Calculated properties

monolayer GeSe on Mo(110)
functional: r²SCAN+rVV10 with HSE06 band edges
remark: the sheet didn't stay whole; this method failed a lab check: a barrier's change between two contacts, against spectra
electron barrier: 1.14 eV
hole barrier: 0.730 eV

Hf2Cu/AlP (110) interface
functional: r²SCAN with HSE06 band edges
remark: this method failed its lab check
electron barrier: 0.48 eV
hole barrier: 1.78 eV

Pnma SrRuO3 (100) on Cmce P (010)
functional: r²SCAN+rVV10 with HSE06 band edges
remark: this method failed a lab check: a barrier's change between two metals on one substrate
electron barrier: 0.41 eV
hole barrier: -0.02 eV

R-3c Zr3O(10-11) on Pnma LaScO3(100)
functional: r²SCAN+rVV10 with HSE06 band edges
remark: this method failed a lab check: a barrier's change between two metals on one substrate
electron barrier: 1.51 eV
hole barrier: 4.33 eV

P213 CoSi(110) on F-43m CdSe(110)
functional: r²SCAN+rVV10 with HSE06 band edges
remark: this method failed a lab check: a barrier's change between two metals on one substrate
electron barrier: -0.34 eV
hole barrier: 1.73 eV

Im-3m K (110) on R-3m CuInO2 (01-12)
functional: r²SCAN+rVV10 with HSE06 band edges
remark: this method failed a lab check: a barrier's change between two metals on one substrate
electron barrier: 0.13 eV
hole barrier: 1.56 eV

Nb2AlC on Si(110)
functional: r²SCAN with HSE06 band edges
remark: this method failed its lab check
electron barrier: 0.30 eV
hole barrier: 0.82 eV

Fddd TiSi2(111) on Fm-3m SrO(100)
functional: r²SCAN+rVV10 with HSE06 band edges
remark: this method failed a lab check: a barrier's change between two metals on one substrate
electron barrier: 1.46 eV
hole barrier: 3.32 eV

C2/m CuAl (001) on P-3m1 HfSe2 (0001)
functional: r²SCAN+rVV10 with HSE06 band edges
remark: this method failed a lab check: a barrier's change between two metals on one substrate
electron barrier: 0.18 eV
hole barrier: 0.82 eV

RhSi/Si (110) interface, with Au segregated at the interface
functional: r²SCAN with HSE06 band edges
remark: this method failed its lab check
electron barrier: 0.73 eV
hole barrier: 0.38 eV

Fm-3m Ag (111) on I41/a SrMoO4 (101), lattice match 3
functional: r²SCAN+rVV10 with HSE06 band edges
remark: this method failed a lab check: a barrier's change between two metals on one substrate
electron barrier: 1.68 eV
hole barrier: 3.50 eV

P213 RhSi (100) on P42/mnm ZnSb2O6 (100)
functional: r²SCAN+rVV10 with HSE06 band edges
remark: this method failed a lab check: a barrier's change between two metals on one substrate
electron barrier: -0.0459 eV
hole barrier: 2.86 eV

Pnma PdSi (101) on P-4m2 InGaAs2 (112) [zincblende (110)]
functional: r²SCAN+rVV10 with HSE06 band edges
remark: this method failed a lab check: a barrier's change between two metals on one substrate
electron barrier: 0.13 eV
hole barrier: 0.43 eV

RhGa/α-Ga2O3 (11-20) interface
functional: r²SCAN with HSE06 band edges
remark: this method failed its lab check
electron barrier: 0.94 eV
hole barrier: 3.68 eV

P4/mbm Nb3Si2 (110) on R3m GeTe (11-20)
functional: r²SCAN+rVV10 with HSE06 band edges
remark: this method failed a lab check: a barrier's change between two metals on one substrate
electron barrier: 0.557 eV

Sr on SiGe(001)
functional: r²SCAN with HSE06 band edges
electron barrier: 0.597 eV
hole barrier: 0.437 eV

I41md NbAs (001) on I4/mmm Ca2ZnN2 (001)
functional: r²SCAN+rVV10 with HSE06 band edges
remark: this method failed a lab check: a barrier's change between two metals on one substrate
electron barrier: 0.76 eV
hole barrier: 0.84 eV

P6/mmm YSi2 (10-11) on R-3 SbI3 (10-11)
functional: r²SCAN+rVV10 with HSE06 band edges
remark: this method failed a lab check: a barrier's change between two metals on one substrate
electron barrier: 0.71 eV
hole barrier: 1.47 eV

chlorine on an interstitial interface site of a ZrSi2(010) film on Si(001), 1.69×10¹⁴ per cm²
functional: HSE06 hybrid DFT
remark: another sort of site lies lower; a lone dopant may differ; an idealized interface; the same calculation in r2SCAN failed its lab check
electron barrier: 0.51 eV
hole barrier: 0.64 eV

I4/mmm WSi2(101) on P3121 Se(10-10)
functional: r²SCAN+rVV10 with HSE06 band edges
remark: this method failed a lab check: a barrier's change between two metals on one substrate
electron barrier: 0.241 eV
hole barrier: 1.33 eV

Si2N2O (010)/CuPd (110) interface
functional: r²SCAN+rVV10 with HSE06 band edges
electron barrier: 4.39 eV

Fe/4H-SiC (0001) interface
functional: r²SCAN with HSE06 band edges
remark: this method failed its lab check
electron barrier: 1.59 eV
hole barrier: 1.55 eV

Pm-3m MgPd (111) on Fm-3m K2Te (111)
functional: r²SCAN+rVV10 with HSE06 band edges
remark: this method failed a lab check: a barrier's change between two metals on one substrate
electron barrier: 0.43 eV
hole barrier: 2.35 eV

1L-MoTe2/HfTe2
functional: r²SCAN+rVV10 with HSE06 band edges
remark: this method failed a lab check: a barrier's change between two contacts, against spectra
electron barrier: 1.07 eV
hole barrier: 0.304 eV